Computed values

Formula, Space group, Functional, Result
HfMn2O6, Pbcn, r2SCAN+U, unit cell volume (Z = 4) 352.1 Å³; volume per atom 9.780 Å³
Zn4MgO5, R3m, MACE-MPA-0 (machine-learned potential), volume of the conventional unit cell (hexagonal axes) 371.5 Å³; number of formula units Z 3; volume per atom 12.38 Å³
AuCs5P2, R-3m, PBEsol, "cell volume (hexagonal axes, 24 atoms) 871.5 Å³"
ZnLiBa4, P4/mmm, HSE06, unit cell volume (6 atoms) 288.3 Å³
AlIn3P2As2, C2, r2SCAN+SOC, unit-cell volume 408.6 Å³; number of formula units Z 2
Li2KSb, R-3m, r²SCAN, "cell volume V (hexagonal axes, Z = 3) 334.2 Å³"
Cu2AlGaS4, I-4, MACE-MPA-0 (machine-learned potential), volume of the conventional unit cell 303.8 Å³; number of formula units Z 2
In15Ba24SbP32, P1, HSEsol, volume of the unit cell (72 atoms) 2113 Å³